Calculated properties

| formula | space group | method | remark | result |
|---|---|---|---|---|
| Fe2Co4ZnSi | R-3m | WC | another spin order may be lower | total moment μ<sub>tot</sub> 10.01 μB per formula unit |
| hexagonal Co3 Ir3 Nb2 | P-6m2, No. 187 | mTASK | other calculations of this phase find no net moment | net moment per formula unit 3.80 μB |
| tetragonal Co2 Ni1 Y3 | P4/mmm, No. 123 | HISS | - | magnetic moment 1.25 μB/formula unit |
| monoclinic Al4 Mn3 Rh1 | P2/m, No. 10 | r²SCAN | - | total magnetic moment per formula unit 0.00 μB |
| monoclinic calcium dioxide | C2/c, No. 15 | r²SCAN | - | magnetic moment per formula unit 0.00 μB |
| Hg2Ta2O7 | Imma | HSE | - | magnetic moment 0.00 μB/formula unit |
| orthorhombic Li1 O2 Rb1 | Pnma, No. 62 | r²SCAN | - | magnetic moment per formula unit 0.00 μB |
| KAg3P | P63/mmc | r²SCAN | - | total spin moment 0.00 μB/formula unit |
| orthorhombic Ba2 Mo1 O4 | Immm, No. 71 | r2SCAN+U | the magnetic order is undecided | total spin moment 0.00 μB/formula unit |
| cubic Co1 S6 Sr2 W1 | Fm-3m, No. 225 | DFT-LDA | another spin order may be lower | magnetic moment per formula unit 1.26 μB |
| cubic Mg1 Tl3 | Pm-3m, No. 221 | r²SCAN | - | total magnetic moment 0.00 μB/formula unit |
| tetragonal As1 Cu2 Mn2 Sb1 | P4mm, No. 99 | GGA-PBEsol | not the ground state | total moment μ<sub>tot</sub> 7.13 μB per formula unit |
| LiFeF6 | R-3 | r²SCAN | other calculations of this phase find no net moment | net magnetic moment per f.u. 3.00 μ_B |
| trigonal Cr2 I1 Li1 O6 | P-31m, No. 162 | PBE+U | - | magnetic moment per formula unit 0.00 μB |
| alpha-MnSe | Fm-3m | r2SCAN+SOC | not the ground state | magnetic moment per formula unit 4.99 μB |
| monoclinic Ir1 O16 Sc3 V4 | C2/m, No. 12 | r2SCAN+U | - | net magnetic moment 0.00 μB per formula unit |